DFT results

Task: estimate the revTPSS result for Zr2TaCo2 [I4/mmm].
Answer: atomic volume 16 Å³/atom

Q: What does HISS give for the (100) surface of Zr3Ir [I-42m] (13.3 Å film)?
A: The electronic DOS in a window of about ±0.2 eV centered on the Fermi energy is 0.852 states/eV per atom.

Q: What does r2SCAN with spin–orbit coupling give for holes in RbAuO2 [Cmcm]?
A: The maximum S²σ/τ at room temperature is 21 ×10¹⁰ W/(m K² s), the maximum S²σ/τ at 600 K is 42 ×10¹⁰ W/(m K² s) and the maximum S²σ/τ at 900 K is 52 ×10¹⁰ W/(m K² s).

Q: What does DFT-LDA give for Ag2CuGeTe4 [I-42m]?
A: The frequency of the lowest Γ-point optical mode (negative values denote imaginary frequencies) is 46.92 cm^-1.

Task: estimate the r2SCAN meta-GGA result for a (100) surface slab of CePd2Si2 (roughly 8 Å in thickness, outermost Ce sites occupied by Sr) (remark: doubtful).
Answer: electron work function 3.7 eV

Q: What does r2SCAN+rVV10 give for Pd2AuTe6 [P-31m]?
A: The atomic volume is 25 Å³/atom.

Q: What does HSE06 hybrid DFT give for Li2MnCrO4 [C2/c]?
A: The maximum absolute site-projected moment within Mn spheres is 3.31 μ_B and the maximum absolute site-projected moment within Cr spheres is 2.44 μ_B.

Q: What does r2SCAN+rVV10 with HSE06 band edges give for N on Se's site in Ge3TeSe2 [P3m1] (site 1b at 1/3 2/3 0.8, in the growth that favours it most)?
A: The energy of defect formation with the Fermi level at the gap centre is 1.81 eV.

Q: What does r2SCAN+rVV10 give for C2H4N2O4 [P-1]?
A: The hole mass along an axis tilted 2° from [1−10] is 7.4 m_0.

Q: What does optPBE-vdW give for ordered W1.5Mo0.5TaAl [Pm]?
A: The electronic DOS in a window of about ±0.2 eV centered on the Fermi energy is 0.564 states/eV per atom.

Q: What does r2SCAN meta-GGA give for MoFeAs [Pnma]?
A: The density of states at the Fermi level is 0.51 per eV per atom.

Q: What does LDA+U give for the (100) facet of Gd2Au2Sn [P4/mbm] (3.9 Å thick layer) (remark: doubtful)?
A: The electronic DOS in a window of about ±0.2 eV centered on the Fermi energy is 0.796 states/eV per atom.

Task: estimate the HSE06 hybrid DFT result for HfSc3Ta4Ga4 [I4mm] (uniaxially strained by -1.5% along [100]).
Answer: electronic DOS in a window of about ±0.4 eV centered on the Fermi energy 0.471 states/eV per atom, energy difference ΔE with respect to the unstrained lattice 3.913 meV per atom and uniaxial stress σ (positive in tension) -4.336 GPa

Task: estimate the HSE06 hybrid DFT result for RbCr2SnO8 [C2/m].
Answer: maximum absolute site-projected moment within Cr spheres 0.45 μ_B

Q: What does r2SCAN meta-GGA give for Mg2ScTaO6 [R3]?
A: The Fröhlich coupling constant α for electrons is 4.19, the electron polaron binding energy Ep is 378 meV, the Fröhlich α (holes) is 3.76, the hole polaron binding energy is 338 meV and the mean longitudinal optical phonon energy is 85 meV.

Q: What does r2SCAN+rVV10 give for I4/mmm In(101) on I41/a BaMoO4(001)?
A: The minimum atom–atom distance between film and substrate is 2.57 Å and the potential step due to the interface dipole is 0.607 eV.

Q: What does r2SCAN meta-GGA give for LiAgZn2F6 [C2/c]?
A: The energy above the hull (EAH) is 94 meV per atom, the E_coh per atom is 3.60 eV per atom and the theoretical density is 4.11 g/cm^3.

Task: estimate the r2SCAN meta-GGA result for Rb3KRu2O8 [P-3m1].
Answer: VB1–VB2 splitting in the spin channel of the VBM 0.00 eV

Task: estimate the r2SCAN meta-GGA result for ScZrSi [P-62m].
Answer: density of states at the Fermi level 0.76 per eV per atom

Q: What does r2SCAN+rVV10 give for BaY2S4 [Pnma] (remark: without LO-TO splitting)?
A: The highest-frequency Γ mode without LO–TO splitting is 336 cm^-1.

Task: estimate the DFT (PBEsol) result for SrMg2SbBi [P3m1].
Answer: calculated energy band gap 0.8 eV

Q: What does r2SCAN+rVV10 give for rock-salt BaO [Fm-3m]?
A: The net spin moment is 0.0 Bohr magnetons per atom.

Task: estimate the r2SCAN meta-GGA result for Sr4Au2In5 [P2/m].
Answer: density of states at the Fermi level 0.48 per eV per atom

Q: What does HSE06 hybrid DFT give for FePt5 [Cmmm]?
A: The frequency of the lowest Γ-point optical mode (negative values denote imaginary frequencies) is 98.00 cm^-1.

Q: What does r2SCAN meta-GGA give for K2Cd(N3)4 [C2/m]?
A: The ΔHf is 0.1 eV per atom.

Q: What does r2SCAN meta-GGA give for ZrV4Mo5 [P4/mmm]?
A: The density of states at the Fermi level is 0.86 per eV per atom.

Task: estimate the r2SCAN+U+rVV10 result for TlCrSn2Cl8 [P-1].
Answer: Cr atomic magnetic moment μ(Cr) 2.72 μ_B

Task: estimate the HSE06 hybrid DFT result for Ir4AlIn2Sn3 [P2/m].
Answer: ΔHf -0.4 eV per atom

Task: estimate the r2SCAN meta-GGA result for Y3Pd7Si4 [C2/m].
Answer: Y 4d electron count per atom (filled states) 2.1, occupied Y 4d band center relative to the Fermi level -2.82 eV, Pd 4d electron count per atom (filled states) 9.2, occupied Pd 4d band center relative to the Fermi level -3.71 eV, Si 3p electron count per atom (filled states) 2.9 and occupied Si 3p band center relative to the Fermi level -3.47 eV

Q: What does AM05 give for ordered In0.25Ga0.75P0.5Sb0.5 [P-4m2]?
A: The ΔHf is -0.2 eV per atom.

Q: What does HSE06 hybrid DFT give for Al5P2AsSb2 [R3m] (R3m order with 14% unlike pairs)?
A: The calculated energy band gap is 1.0 eV.

Task: estimate the r2SCAN meta-GGA result for Y3Mg3IrPdCu [P-6].
Answer: resistivity–mean free path product along the worst axis 30.8 ×10⁻¹⁶ Ω m²